Crystal & Symmetry & System & Theory & Result \\
\hline
ZnTiNb2O8 & P2 & at a temperature of 300 K & DFT-r2SCAN & lattice thermal conductivity 3.3 W m-1 K-1; isotopically pure lattice thermal conductivity 3.3 W m-1 K-1; lattice thermal conductivity of a polycrystal with 100 nm grains 2.7 W m-1 K-1; thermal diffusivity α (lattice only) 1.2 mm²/s; isochoric volumetric heat capacity 2.84 MJ/(m³ K); heat-capacity-weighted mean anharmonic linewidth relative to frequency (%) 3.9 \\
RbBiO2 & C2/c & at a temperature of 300 K & DFT-r2SCAN & lattice thermal conductivity κ_L in the a direction 2.0 W m-1 K-1; κ_ph ∥ b 0.91 W m-1 K-1; lattice thermal conductivity along the c axis 3.2 W m-1 K-1 \\
B2AsP & P-4m2 & at a temperature of 600 K & DFT-r2SCAN & lattice thermal conductivity 160 W m-1 K-1; isotopically pure lattice thermal conductivity 170 W m-1 K-1; lattice thermal conductivity of a polycrystal with 100 nm grains 52 W m-1 K-1; thermal diffusivity α (lattice only) 57 mm²/s; isochoric volumetric heat capacity 2.87 MJ/(m³ K); heat-capacity-weighted mean anharmonic linewidth relative to frequency (%) 0.29 \\
Cu2BeSiTe4 & I-42m & at a temperature of 300 K & r2SCAN+rVV10 & lattice thermal conductivity κ_L in the a direction 16 W m-1 K-1; κ_ph ∥ b 16 W m-1 K-1; lattice thermal conductivity along the c axis 12 W m-1 K-1 \\
orthorhombic bismuth chromite & - & at a temperature of 300 K & r2SCAN+U & lattice thermal conductivity 1.8 W m-1 K-1; isotopically pure lattice thermal conductivity 1.8 W m-1 K-1; lattice thermal conductivity of a polycrystal with 100 nm grains 1.7 W m-1 K-1; thermal diffusivity α (lattice only) 0.63 mm²/s; isochoric volumetric heat capacity 2.87 MJ/(m³ K); heat-capacity-weighted mean anharmonic linewidth relative to frequency (%) 5.8 \\
In5S5Br & Pmn2_1 & at a temperature of 300 K & DFT-r2SCAN & lattice thermal conductivity κ_L in the a direction 1.0 W m-1 K-1; κ_ph ∥ b 0.40 W m-1 K-1; lattice thermal conductivity along the c axis 0.36 W m-1 K-1 \\
KAlAs2O7 & P-1 & at a temperature of 600 K & DFT-r2SCAN & lattice thermal conductivity 1.4 W m-1 K-1; isotopically pure lattice thermal conductivity 1.4 W m-1 K-1; lattice thermal conductivity of a polycrystal with 100 nm grains 1.4 W m-1 K-1; thermal diffusivity α (lattice only) 0.52 mm²/s; isochoric volumetric heat capacity 2.77 MJ/(m³ K); heat-capacity-weighted mean anharmonic linewidth relative to frequency (%) 6.4 \\
Ba2CaUO6 & P2_1/c & at a temperature of 300 K & DFT-r2SCAN & lattice thermal conductivity 1.5 W m-1 K-1; isotopically pure lattice thermal conductivity 1.5 W m-1 K-1; lattice thermal conductivity of a polycrystal with 100 nm grains 1.3 W m-1 K-1; thermal diffusivity α (lattice only) 0.70 mm²/s; isochoric volumetric heat capacity 2.15 MJ/(m³ K); heat-capacity-weighted mean anharmonic linewidth relative to frequency (%) 4.4 \\
CdZnSeS & R3m & at a temperature of 300 K & DFT-r2SCAN & lattice thermal conductivity κ_L in the a direction 5.6 W m-1 K-1; κ_ph ∥ b 5.6 W m-1 K-1; lattice thermal conductivity along the c axis 6.0 W m-1 K-1 \\
Ca2AlVO5 & Cm & at a temperature of 300 K & r2SCAN+U & lattice thermal conductivity 3.9 W m-1 K-1; isotopically pure lattice thermal conductivity 3.9 W m-1 K-1; lattice thermal conductivity of a polycrystal with 100 nm grains 3.2 W m-1 K-1; thermal diffusivity α (lattice only) 1.5 mm²/s; isochoric volumetric heat capacity 2.62 MJ/(m³ K); heat-capacity-weighted mean anharmonic linewidth relative to frequency (%) 2.4 \\
SnGe3S4 & Pm & at a temperature of 300 K & r2SCAN+rVV10 & lattice thermal conductivity κ_L in the a direction 2.5 W m-1 K-1; κ_ph ∥ b 7.0 W m-1 K-1; lattice thermal conductivity along the c axis 1.4 W m-1 K-1 \\
Cu2ScO4 & C2/c & at 600 K & DFT-r2SCAN & lattice thermal conductivity κ_L in the a direction 7.0 W m-1 K-1; κ_ph ∥ b 5.6 W m-1 K-1; lattice thermal conductivity along the c axis 7.0 W m-1 K-1 \\
LaCuO3 & R-3c & at 600 K & DFT-r2SCAN & lattice thermal conductivity 1.9 W m-1 K-1; isotopically pure lattice thermal conductivity 1.9 W m-1 K-1; lattice thermal conductivity of a polycrystal with 100 nm grains 1.8 W m-1 K-1; thermal diffusivity α (lattice only) 0.56 mm²/s; isochoric volumetric heat capacity 3.42 MJ/(m³ K); heat-capacity-weighted mean anharmonic linewidth relative to frequency (%) 7.5 \\
Ga4SnO8 & C2/m & at a temperature of 300 K & DFT-r2SCAN & lattice thermal conductivity 14 W m-1 K-1; isotopically pure lattice thermal conductivity 14 W m-1 K-1; lattice thermal conductivity of a polycrystal with 100 nm grains 8.1 W m-1 K-1; thermal diffusivity α (lattice only) 5.2 mm²/s; isochoric volumetric heat capacity 2.64 MJ/(m³ K); heat-capacity-weighted mean anharmonic linewidth relative to frequency (%) 1.3 \\
Ag2In2Te3S & C2 & at a temperature of 300 K & r2SCAN+rVV10 & lattice thermal conductivity κ_L in the a direction 0.88 W m-1 K-1; κ_ph ∥ b 0.88 W m-1 K-1; lattice thermal conductivity along the c axis 0.82 W m-1 K-1 \\
BaB2C2 & I4/mcm & at a temperature of 600 K & DFT-r2SCAN & lattice thermal conductivity 17 W m-1 K-1; isotopically pure lattice thermal conductivity 18 W m-1 K-1; lattice thermal conductivity of a polycrystal with 100 nm grains 14 W m-1 K-1; thermal diffusivity α (lattice only) 6.5 mm²/s; isochoric volumetric heat capacity 2.58 MJ/(m³ K); heat-capacity-weighted mean anharmonic linewidth relative to frequency (%) 1.5 \\